Calculated properties

Within MACE-MPA-0 (machine-learned potential), ZrNiCuSi2 (I-4m2) is found to have a cell volume of 140.0 Å³ and a number of formula units Z of 2.
Within LDA, Co (Fm-3m) is found to have a unit cell volume (4 atoms) of 40.69 Å³ and a volume per atom of 10.17 Å³.
Within r2SCAN+rVV10, tetragonal Rb2HgCl2F2 (I4/mmm) is found to have a cell volume V (14 atoms) of 339.4 Å³.
Within AM05, Anh-B (Mg14Si5O24) is found to have a volume of the conventional unit cell of 857.3 Å³ and a number of atoms in the cell of 86.
Within PBEsol, Hf2GaZn3 (R-3m) is found to have a unit cell volume (hexagonal axes, 18 atoms) of 285.5 Å³ and a volume per atom of 15.86 Å³.
Within r2SCAN, monoclinic ordered Hf0.5Ti0.5MoC2 (C2/m) is found to have a unit cell volume (16 atoms) of 172.4 Å³ and a volume per atom of 10.77 Å³.
Within PBEsol, Ba2ZrHfO6 (P4/mmm) is found to have a volume of the unit cell of 144.4 Å³, a number of atoms in the cell of 10 and a volume per atom of 14.44 Å³.
Tl2Cd3Se4 (P-4m2) was studied in r2SCAN+rVV10, where its cell volume V equals 258.1 Å³, its number of formula units Z equals 1 and its volume per atom equals 28.68 Å³.